DFT results

crystal, method, remark, result
Ag (100) [Fm-3m] contact on PbTiO3 (100) [P4mm], r²SCAN+rVV10 with HSE06 band edges, this method failed a lab check: a barrier's change between two metals on one substrate, n-type SBH 0.43 eV; p-type SBH 2.42 eV
YSi2 (001) [I4_1/amd] contact on La2Si2O7 (001) [P2_1/c], r²SCAN+rVV10 with HSE06 band edges, this method failed a lab check: a barrier's change between two metals on one substrate, n-type SBH 2.52 eV; p-type SBH 4.43 eV
Au (100) [Fm-3m] contact on KZnF3 (100) [Pm-3m], r²SCAN+rVV10 with HSE06 band edges, this method failed a lab check: a barrier's change between two metals on one substrate, n-type SBH 3.17 eV; p-type SBH 3.21 eV
WP2 on CdZnTe2(001), r²SCAN with HSE06 band edges, this method failed its lab check, n-type SBH 0.60 eV; p-type SBH 0.88 eV
H-terminated diamond (001)–La interface, r²SCAN with HSE06 band edges, this method failed its lab check, n-type SBH 3.63 eV; p-type SBH 1.67 eV
ZrSi2 (001) [Cmcm] contact on C (110) [Fd-3m], r²SCAN+rVV10 with HSE06 band edges, this method failed a lab check: a barrier's change between two metals on one substrate, n-type SBH 4.42 eV; p-type SBH 0.89 eV
CuAl2 (110) [I4/mcm] contact on LaSeF (0001) [P6_3/mmc], r²SCAN+rVV10 with HSE06 band edges, this method failed a lab check: a barrier's change between two metals on one substrate, n-type SBH -0.09 eV; p-type SBH 2.53 eV
3C-SiC (001)–ErSb interface, r²SCAN with HSE06 band edges, this method failed its lab check; 4f levels left out, n-type SBH 0.63 eV; p-type SBH 1.59 eV
Hf (10-11) [P6_3/mmc] contact on LaOS (201) [Cmce], r²SCAN+rVV10 with HSE06 band edges, this method failed a lab check: a barrier's change between two metals on one substrate, n-type SBH 0.71 eV; p-type SBH 1.80 eV
SrTl (111) [Pm-3m] contact on Al5C3N (0001) [P6_3/mmc], r²SCAN+rVV10 with HSE06 band edges, this method failed a lab check: a barrier's change between two metals on one substrate, n-type SBH 0.633 eV; p-type SBH 1.67 eV
Ti2O (01-11) [P-3m1] contact on ZnS (110) [F-43m], r²SCAN+rVV10 with HSE06 band edges, this method failed a lab check: a barrier's change between two metals on one substrate, n-type SBH 1.44 eV; p-type SBH 1.97 eV
interface between TiAl (101) and TiO2-ended SrTiO3 (001), r²SCAN+rVV10 with HSE06 band edges, -, n-type SBH 0.05 eV